ordered Cd0.2Zn0.8Se (#119) was studied in hybrid DFT (HSE06), where its lowest optical phonon at the zone centre (negative if imaginary) equals 43.59 cm⁻¹.
Ir3RuNi (#11) was studied in DFT (r2SCAN), where its plasma frequency equals 3.99 eV, its rms Fermi velocity equals 2.60 ×10⁵ m/s, its resistivity times mean free path equals 9.06 ×10⁻¹⁶ Ω m², its lowest plasma frequency equals 3.45 eV, its highest plasma frequency equals 4.72 eV and its resistivity times mean free path along best axis equals 6.38 ×10⁻¹⁶ Ω m².
VBa2O4 (#14) was studied in DFT (r2SCAN), where its density equals 5.35 g/cm³, its energy above competing phases equals -7 meV/atom and its cohesive energy equals 5.86 eV/atom.
Within SCAN, PdCu4Sb (F-43m) is found to have a calculated band gap of 0.00 eV.
Within r2SCAN+U, MnMgSi2O6 (#15) (300 K) is found to have a median free path (heat carriers) of 12 nm, a median speed (heat carriers) of 3.5 km/s and a median lifetime (heat carriers) of 3.2 ps.
La2Ni8As (Amm2) was studied in DFT (r2SCAN), where its mean Bader basin volume (La) equals 19.6 Å³, its mean Bader basin volume (Ni) equals 13.4 Å³ and its mean Bader basin volume (As) equals 17.7 Å³.
Within DFT (r2SCAN), Ag7Cu2Pd2 (#12) is found to have a mean Bader basin volume (Pd) of 16.6 Å³, a mean Bader basin volume (Cu) of 12.6 Å³ and a mean Bader basin volume (Ag) of 17.3 Å³.
Within r2SCAN+rVV10, Pna21 BeSiN2(010) on P42/nmc ZrO2(100) is found to have a work of separation of 1.99 J/m², a shortest distance across of 1.59 Å and an interface dipole of 2.19 eV.
AgNi4Sc (#216) was studied in DFT (r2SCAN), where its magnetisation equals 0.19 T and its spin polarisation at Fermi level equals -63 %.
Within evGW@r2SCAN, PtC2O4 (#14) is found to have a calculated smallest direct gap of 4.442 eV and a median energy of the optical transitions of 11.13 eV.
tetragonal spinel manganomanganic oxide was studied in rVV10, where its formation energy equals -1.78 eV/atom. Experiment gives it a formation enthalpy of -1387 kJ/mol, or -2.054 eV/atom (298 K).
Within DFT (r2SCAN), SnP4O12 (#60) is found to have an energy above hull of 19 meV/atom, a cohesive energy of 5.16 eV/atom, a density of 3.02 g/cm³ and a formation energy with spin-orbit coupling of -2.168 eV/atom.
Within r2SCAN+rVV10, CrVCl4I2 (#12) (remark: not the ground state) is found to have a formation energy of -1.36 eV/atom.
Within DFT (r2SCAN), Ni9Mg2Nd (#166) is found to have a bulk modulus of 144 GPa.
Within DFT (r2SCAN), TcBa3LiO6 (#15) is found to have an electrons per atom (filled shells, Ba 5p) of 5.8, a band centre from the valence band top (filled shells, Ba 5p) of -12.18 eV, an electrons per atom (filled shells, Tc 4d) of 4.5, a band centre from the valence band top (filled shells, Tc 4d) of -4.31 eV, an electrons per atom (filled shells, O 2p) of 5.1 and a band centre from the valence band top (filled shells, O 2p) of -3.15 eV.
A thin film exposing the (001) face of MoTa (t_film ≈ 11 Å, surface ∥ parent {110}_cubic) was studied in DFT (PBEsol), where its calculated band gap equals 0.00 eV.
Within DFT (LDA), BiAu5F8 (#12) (remark: doubtful: it includes the strain energy of another functional's geometry) is found to have a formation energy of -0.97 eV/atom.
Within PET-MAD-S 1.6 (machine-learned potential), ordered Sn0.5Si0.5P (#122) is found to have a volume of 21.6 Å³/atom.
Within hybrid DFT (HSE06), the (103) AlGa2Ag3Se6 surface (#82) (top layer 3 Se, then GaAl2, from the bulk band edges) is found to have a surface ionization energy of 6.21 eV.
SnUTe4 (#36) was studied in r2SCAN+rVV10, where its site moments (U) equals 2.14 μB.
Within DFT (r2SCAN), Zn2SeO7Te (#4) (remark: signs depend on the cell's orientation) is found to have a piezoelectric strain coefficient (d34) of -0.6 pC/N and a piezoelectric strain coefficient (d36) of -1.7 pC/N.
ordered GeS0.5Se1.5 (#8) (-3.6% equibiaxial strain in (001)) was studied in HSE06+D3(BJ), where its lowest optical phonon at the zone centre (negative if imaginary) equals 70.91 cm⁻¹.
Within r2SCAN+rVV10, the Mössbauer signal from 121Sb nuclei in LaSbSe (#129) is found to have an isomer shift against InSb (Sb) of -1.00 mm/s, a quadrupole coupling (Sb) of 19.29 mm/s, a field gradient Vzz (Sb) of -44.0 ×10²¹ V/m² and a field gradient's asymmetry (Sb) of 0.00.
Ir2MgSi2 (#139) was studied in DFT (r2SCAN), where its plasma frequency equals 5.74 eV, its rms Fermi velocity equals 7.46 ×10⁵ m/s, its resistivity times mean free path equals 11.7 ×10⁻¹⁶ Ω m², its lowest plasma frequency equals 3.50 eV, its highest plasma frequency equals 6.58 eV and its resistivity times mean free path along best axis equals 9.04 ×10⁻¹⁶ Ω m².
Within r2SCAN, against HSE06's band edges, an interstitial As atom (As_i) in BeCN2 (#119) is found to have a defect's donor level, below the conduction-band bottom of 2.83 eV, a defect's acceptor level, above the valence-band top of 2.18 eV and a defect's deepest level, from the nearer band edge of 2.18 eV.
A Li atom occupying an Ag lattice site (Li_Ag) in AgNO3 (lunar caustic) (#161) (chemical potential limit: equilibrium with host decomposition phases) was studied in r2SCAN with HSE06 band edges, where its formation energy with Fermi level in mid gap equals 0.19 eV.
Sn2TiZr2Se10 (#156) (uniaxial [1-100] strain of -2.4%) was studied in revTPSS (remark: doubtful: the gap is so narrow that the bands may be crossed or inverted), where its calculated band gap equals 0.02 eV.
Within DFT (r2SCAN), Ca2SrBN3 (#123) is found to have a formation energy of -1.17 eV/atom.
Bi3La7N2 (#139) was studied in r2SCAN+rVV10, where its shear modulus equals 32 GPa and its Young's modulus equals 81 GPa.
Ga2ZnCo3 (#123) was studied in DFT (r2SCAN), where its elastic constant (C11) equals 225 GPa, its elastic constant (C12) equals 118 GPa, its elastic constant (C13) equals 112 GPa, its elastic constant (C33) equals 242 GPa, its elastic constant (C44) equals 124 GPa and its elastic constant (C66) equals 128 GPa.
Within Boltzmann equation in r2SCAN, BeSiAsP (#9) is found to have a share of the lattice thermal conductivity that is tunnelling between modes at 300 K by the Boltzmann equation in r2SCAN of 0.09 %, a ratio of the best direction's lattice thermal conductivity to the worst's at 300 K by the Boltzmann equation in r2SCAN of 1.09, a lattice thermal conductivity in its worst direction at 300 K by the Boltzmann equation in r2SCAN of 73.38 W/(m K), a mean width of the phonons, as a share of their frequency, at 300 K by the Boltzmann equation in r2SCAN of 0.26 %, a mean lattice thermal conductivity at 300 K by the Boltzmann equation in r2SCAN of 76.04 W/(m K) and a mean lattice thermal conductivity in r2SCAN at 300 K in grains of 20 nm of 7.07 W/(m K).
K5WO6 (C2/m) was studied in DFT (r2SCAN), where its site moments (W) equals -0.04 μB.